Calculated properties

Crystal; Space group; Theory; Reflectance at 450 nm [%]; Reflectance at 550 nm [%]; Reflectance at 633 nm [%]; Reflectance at 650 nm [%]
Al3NiZr2; R-3m; r²SCAN; 49; 48; 52; 53
ZnNi; C2/m; r²SCAN; 45; 49; 55; 56
AgCa2AtO6; R3; r²SCAN; 12; 15; 12; 12
Ga2Pd4ScY; P-6m2; r²SCAN; 45; 36; 55; 58